## PbNi2Ca [P4mm]
PBEsol+Gutzwiller results
mass enhancement in the Gutzwiller approximation: 1.05
Gutzwiller linear specific-heat coefficient γ per f.u.: 5.7 mJ/(mol K²)
r.m.s. on-site magnetic moment per Cartesian component at the largest-moment site (Gutzwiller method): 0.88 μB